First-principles data

Y2Sc2InN5 [C2/m] / WC (remark: doubtful: it includes the strain energy of another functional's geometry) / total energy with respect to the Imm2-ordered phase -6.350 meV per atom